First-principles data

La4Pd [I4/m] was studied in DFT (r2SCAN), where its mean imaginary part of the interband dielectric function from 800 to 2500 nm equals 45.
Within DFT (r2SCAN), Ti4Co2Pt3 [P-3m1] is found to have a mean imaginary part of the interband dielectric function from 800 to 2500 nm of 32.
MgZrZnGa [Pmmm] was studied in DFT (r2SCAN), where its mean imaginary part of the interband dielectric function from 800 to 2500 nm equals 21.
Within DFT (r2SCAN), Zr3Rh4Zn [R-3m] is found to have a mean imaginary part of the interband dielectric function from 800 to 2500 nm of 22.
Mg4PdPtSi2 [P-6m2] was studied in DFT (r2SCAN), where its mean imaginary part of the interband dielectric function from 800 to 2500 nm equals 9.1.
Within DFT (r2SCAN), Tc3Ir [P63/mmc] is found to have a mean imaginary part of the interband dielectric function from 800 to 2500 nm of 55.
Zr2TaIr3 [Immm] was studied in DFT (r2SCAN), where its mean imaginary part of the interband dielectric function from 800 to 2500 nm equals 25.
Within DFT (r2SCAN), MnNiRh4Ga2 [P4/mmm] is found to have a mean imaginary part of the interband dielectric function from 800 to 2500 nm of 28.
Within DFT (r2SCAN), Sc5Ni4Al [P4/mmm] is found to have a mean imaginary part of the interband dielectric function from 800 to 2500 nm of 20.
Ca2AuSi3 [Fmmm] was studied in DFT (r2SCAN), where its mean imaginary part of the interband dielectric function from 800 to 2500 nm equals 16.
Within DFT (r2SCAN), Zr9Mo4Rh [P63/mmc] is found to have a mean imaginary part of the interband dielectric function from 800 to 2500 nm of 61.
TiNb3Ga2C2 [P3m1] was studied in DFT (r2SCAN), where its mean imaginary part of the interband dielectric function from 800 to 2500 nm equals 32.
TiRhGa5 [P4/mmm] was studied in DFT (r2SCAN), where its mean imaginary part of the interband dielectric function from 800 to 2500 nm equals 23.
Sr2Rh2Br [P63/mmc] was studied in r²SCAN+rVV10, where its mean imaginary part of the interband dielectric function from 800 to 2500 nm equals 9.4.
La3IrS2 [I4/mmm] was studied in r²SCAN+rVV10, where its mean imaginary part of the interband dielectric function from 800 to 2500 nm equals 8.7.
Within r²SCAN+rVV10, Ba2MgAu4Sb3 [P-4m2] is found to have a mean imaginary part of the interband dielectric function from 800 to 2500 nm of 22.
LaY2Rh2 [Cmcm] was studied in DFT (r2SCAN), where its mean imaginary part of the interband dielectric function from 800 to 2500 nm equals 29.
Ba4Pd2Pt [I-42d] was studied in DFT (r2SCAN), where its mean imaginary part of the interband dielectric function from 800 to 2500 nm equals 17.
Within DFT (r2SCAN), Au8Zn2Sn [C2/m] is found to have a mean imaginary part of the interband dielectric function from 800 to 2500 nm of 42.
ZrNbAu2Ge4 [P4mm] was studied in DFT (r2SCAN), where its mean imaginary part of the interband dielectric function from 800 to 2500 nm equals 37.
BaAuGaGe2 [I-4m2] was studied in DFT (r2SCAN), where its mean imaginary part of the interband dielectric function from 800 to 2500 nm equals 31.
PtAuGa [Imm2] was studied in DFT (r2SCAN), where its mean imaginary part of the interband dielectric function from 800 to 2500 nm equals 43.
V5Fe4Ru [P4/mmm] was studied in DFT (r2SCAN), where its mean imaginary part of the interband dielectric function from 800 to 2500 nm equals 33.
Within DFT (r2SCAN), Pd3Pt2 [I4/mmm] is found to have a mean imaginary part of the interband dielectric function from 800 to 2500 nm of 48.
Within DFT (r2SCAN), ThPtSi [I41md] is found to have a mean imaginary part of the interband dielectric function from 800 to 2500 nm of 29.
YPd5Au2 [Pbam] was studied in DFT (r2SCAN), where its mean imaginary part of the interband dielectric function from 800 to 2500 nm equals 40.
SrIr3B2 [P6/mmm] was studied in DFT (r2SCAN), where its mean imaginary part of the interband dielectric function from 800 to 2500 nm equals 20.
WNi2Pt6 [C2/m] was studied in DFT (r2SCAN), where its mean imaginary part of the interband dielectric function from 800 to 2500 nm equals 83.
Within DFT (r2SCAN), Ta3Mo2Fe [P4/mmm] is found to have a mean imaginary part of the interband dielectric function from 800 to 2500 nm of 53.
Within DFT (r2SCAN), Ag2Au6Sn [C2/m] is found to have a mean imaginary part of the interband dielectric function from 800 to 2500 nm of 46.
Within DFT (r2SCAN), Hf2TaInC2 [P63/mmc] is found to have a mean imaginary part of the interband dielectric function from 800 to 2500 nm of 27.
Within DFT (r2SCAN), BaSi [Cmcm] is found to have a mean imaginary part of the interband dielectric function from 800 to 2500 nm of 12.